Pd3V2S8 [P-3m1] / r2SCAN+rVV10 / m*_DOS (electrons): 1.6 mₑ / effective conduction band density of states (300 K): 5.3e+19 cm⁻³ / gap to the next-higher conduction band: 0.27 eV / hole effective mass m_p*: 1.4 mₑ / valence-band density-of-states effective mass: 3.4 mₑ / effective density of states in the valence band at room temperature: 1.6e+20 cm⁻³
rhombohedral Ba₄Se₆Zr [No. 167] / r2SCAN+rVV10 / m*_DOS (electrons): 6.0 mₑ / effective conduction band density of states (300 K): 3.7e+20 cm⁻³ / gap to the next-higher conduction band: 0.04 eV / hole effective mass m_p*: 2.1 mₑ / valence-band density-of-states effective mass: 3.4 mₑ / effective density of states in the valence band at room temperature: 1.6e+20 cm⁻³
tetragonal BeMgTe₂ [No. 115] / r2SCAN+rVV10 / m*_DOS (electrons): 1.0 mₑ / effective conduction band density of states (300 K): 2.5e+19 cm⁻³ / gap to the next-higher conduction band: 0.00 eV / hole effective mass m_p*: 0.58 mₑ / valence-band density-of-states effective mass: 1.6 mₑ / effective density of states in the valence band at room temperature: 5.3e+19 cm⁻³
triclinic Ba₂Cl₈MnTl [No. 2] / r2SCAN+U+rVV10 / m*_DOS (electrons): 7.6 mₑ / effective conduction band density of states (300 K): 5.2e+20 cm⁻³ / energy offset of the next same-spin conduction band: 3.24 eV / ΔE from CBM to opposite-spin CBM: 2.37 eV / hole effective mass m_p*: 1.8 mₑ / valence-band density-of-states effective mass: 6.1 mₑ
hexagonal FLaTe [No. 194] / r2SCAN meta-GGA / m*_DOS (electrons): 0.36 mₑ / effective conduction band density of states (300 K): 5.5e+18 cm⁻³ / gap to the next-higher conduction band: 1.15 eV / hole effective mass m_p*: 0.93 mₑ / valence-band density-of-states effective mass: 1.5 mₑ / effective density of states in the valence band at room temperature: 4.4e+19 cm⁻³
MgNb2Co3Sb3 [Cc] / r2SCAN meta-GGA / m*_DOS (electrons): 3.1 mₑ / effective conduction band density of states (300 K): 1.4e+20 cm⁻³ / gap to the next-higher conduction band: 0.02 eV / hole effective mass m_p*: 3.3 mₑ / valence-band density-of-states effective mass: 6.4 mₑ / effective density of states in the valence band at room temperature: 4e+20 cm⁻³
KLiWO4 [Cc] / r2SCAN meta-GGA / m*_DOS (electrons): 1.1 mₑ / effective conduction band density of states (300 K): 2.9e+19 cm⁻³ / gap to the next-higher conduction band: 0.11 eV / hole effective mass m_p*: 8.8 mₑ / valence-band density-of-states effective mass: 9.3 mₑ / effective density of states in the valence band at room temperature: 7.1e+20 cm⁻³
monoclinic I₈Sr₃Tl₂ [No. 12] / r2SCAN+rVV10 / m*_DOS (electrons): 0.74 mₑ / effective conduction band density of states (300 K): 1.6e+19 cm⁻³ / gap to the next-higher conduction band: 0.13 eV / hole effective mass m_p*: 2.9 mₑ / valence-band density-of-states effective mass: 4.2 mₑ / effective density of states in the valence band at room temperature: 2.2e+20 cm⁻³
CuCo2F9 [C2] / r2SCAN+U / m*_DOS (electrons): 3.8 mₑ / effective conduction band density of states (300 K): 1.9e+20 cm⁻³ / energy offset of the next same-spin conduction band: 0.55 eV / hole effective mass m_p*: 15 mₑ / valence-band density-of-states effective mass: 20 mₑ / effective density of states in the valence band at room temperature: 2.2e+21 cm⁻³
trigonal KRhTe₂ [No. 164] / r2SCAN+rVV10 / m*_DOS (electrons): 1.1 mₑ / effective conduction band density of states (300 K): 2.7e+19 cm⁻³ / gap to the next-higher conduction band: 1.16 eV / hole effective mass m_p*: 1.7 mₑ / valence-band density-of-states effective mass: 2.9 mₑ / effective density of states in the valence band at room temperature: 1.2e+20 cm⁻³
Cu(HSO4)2 [P21/c] / r2SCAN meta-GGA / m*_DOS (electrons): 16 mₑ / effective conduction band density of states (300 K): 1.6e+21 cm⁻³ / energy offset of the next same-spin conduction band: 0.00 eV / ΔE from CBM to opposite-spin CBM: 4.12 eV / hole effective mass m_p*: 3.4 mₑ / valence-band density-of-states effective mass: 2.4 mₑ
Na9LuSi4S12 [C2] / r2SCAN meta-GGA / m*_DOS (electrons): 3.3 mₑ / effective conduction band density of states (300 K): 1.5e+20 cm⁻³ / gap to the next-higher conduction band: 0.11 eV / hole effective mass m_p*: 4.1 mₑ / valence-band density-of-states effective mass: 5.6 mₑ / effective density of states in the valence band at room temperature: 3.3e+20 cm⁻³
orthorhombic CsMnS₃Sc [No. 63] / r2SCAN+rVV10 / m*_DOS (electrons): 3.2 mₑ / effective conduction band density of states (300 K): 1.4e+20 cm⁻³ / energy offset of the next same-spin conduction band: 0.14 eV / hole effective mass m_p*: 4.3 mₑ / valence-band density-of-states effective mass: 7.3 mₑ / effective density of states in the valence band at room temperature: 5e+20 cm⁻³
triclinic Br₁₀NiY₆ [No. 2] / r2SCAN+rVV10 / m*_DOS (electrons): 1.2 mₑ / effective conduction band density of states (300 K): 3.3e+19 cm⁻³ / gap to the next-higher conduction band: 0.09 eV / hole effective mass m_p*: 1.6 mₑ / valence-band density-of-states effective mass: 2.3 mₑ / effective density of states in the valence band at room temperature: 8.8e+19 cm⁻³
monoclinic C₁₀H₈Br₂Cl₂CuN₂ [No. 14] / r2SCAN+rVV10 / m*_DOS (electrons): 17 mₑ / effective conduction band density of states (300 K): 1.8e+21 cm⁻³ / energy offset of the next same-spin conduction band: 0.00 eV / valence-band density-of-states effective mass: 15 mₑ / effective density of states in the valence band at room temperature: 1.4e+21 cm⁻³ / E(VB) − E(VB−1) in the spin channel of the valence-band maximum: 0.00 eV
SrCaZnSb2 [Cmc21] / r2SCAN+rVV10 / m*_DOS (electrons): 0.42 mₑ / effective conduction band density of states (300 K): 6.9e+18 cm⁻³ / gap to the next-higher conduction band: 1.23 eV / hole effective mass m_p*: 0.33 mₑ / valence-band density-of-states effective mass: 0.55 mₑ / effective density of states in the valence band at room temperature: 1e+19 cm⁻³